B₃P₂Sb [P-4m2] by hybrid DFT (HSE06) → lowest zone-center optical phonon frequency (negative if imaginary) 106.8 1/cm
BaSi₆ [Cmcm] by DFT (r2SCAN) → dimensionless electron–phonon coupling (EPC) strength λ 0.64, relative contribution of the three lowest phonon branches to λ 22 %, Tc 3.8 K, Tc^aniso 4.3 K, McMillan superconducting critical temperature 4.5 K, critical temperature Tc estimated with the Allen–Dynes equation 4.6 K
TcH₂Br₆ [C2/c] by hybrid DFT (HSE06) → calculated minimum vertical gap between the valence and conduction bands 2.41 eV
BiIn2GaS6 [P21/m], In on Bi's site by r2SCAN+rVV10 with HSE06 band edges (remark: further charges may be stable) → FWHM at room temperature of the luminescence from hole capture by a centre of charge -1 0.37 eV
ZrTa₄C₅ [I4/mmm], titanium incorporated on the tantalum sublattice (Ti_Ta) (site 2 of 2), 1-in-20 replacement by r2SCAN+SOC (remark: doubtful: it includes the strain energy of another functional's geometry) → substitution energy E_sub -1.00 eV
Ba₄YPu₃O₁₂ [Im-3m] by DFT (r2SCAN) → NN Pu–O separation 2.13 Å, NN Y–O separation 2.23 Å, NN Ba–O separation 3.09 Å
C12H20O4 [P21] by r2SCAN+rVV10 → conduction-band effective mass 2.20 m₀
BaReOsB₂ [I-4m2] by DFT (r2SCAN) → ρ_calc 9.50 g cm⁻³, decomposition energy ΔEd (compound minus competing phases) 99 meV/atom, cohesive energy of the solid 6.20 eV atom⁻¹, total density of states (TDOS) at EF 0.45 per eV per atom
InAlTe₂ [Cc] by hybrid DFT (HSE06) → calculated direct band gap 0.519 eV
Ca₃Zn₃Al [Cmcm] by DFT (r2SCAN) → resistivity ρa at room temperature 20 μΩ cm, b-axis resistivity at room temperature 80 μΩ cm, electrical resistivity along the c axis at room temperature 35 μΩ cm
Ti6NbIn [Pm-3] by DFT (r2SCAN) → Vzz(Ti) -2.70 ×10²¹ V/m², EFG asymmetry (Ti) 0.96, magnitude of the Ti quadrupole coupling constant 16.1 MHz, highest Ti NQR frequency 3.11 MHz, Vzz(Nb) -0.86 ×10²¹ V/m², EFG asymmetry (Nb) 0.00
V₁₂AlSn₂Sb [Pmmm] by DFT (r2SCAN) → Fermi-level density of states 1.11 per eV per atom
Zn3GeS4 [Pmm2] by N12 → conduction-band effective mass 0.59 m₀
V₅Se₂S₂ [C2/m] by DFT (r2SCAN) → elastic constant C44 48.6 GPa, elastic constant C55 29.8 GPa, elastic constant C66 50.8 GPa, elastic constant C15 1.7 GPa, elastic constant C25 1.1 GPa, elastic constant C35 10.7 GPa
Rb₄NaAgLi₂Te₄ [I-42m] by DFT (r2SCAN) → c33 29.96 GPa, c44 8.19 GPa, νH 0.282, longitudinal sound velocity vl (polycrystalline) 2.882 km/s, polycrystalline transverse sound velocity 1.589 km/s, elastic Debye temperature θD 162.6 K
In0.1875Ga0.8125As/In0.1875Al0.3125Ga0.5As on GaAs(110) by HSE06+SOC → Ec(In₀.₁₈₇₅Al₀.₃₁₂₅Ga₀.₅As) - Ec(In₀.₁₈₇₅Ga₀.₈₁₂₅As) 0.334 eV, Ev(In₀.₁₈₇₅Ga₀.₈₁₂₅As) - Ev(In₀.₁₈₇₅Al₀.₃₁₂₅Ga₀.₅As) 0.174 eV, calculated Eg(In₀.₁₈₇₅Ga₀.₈₁₂₅As) 1.06 eV, calculated Eg(In₀.₁₈₇₅Al₀.₃₁₂₅Ga₀.₅As) 1.56 eV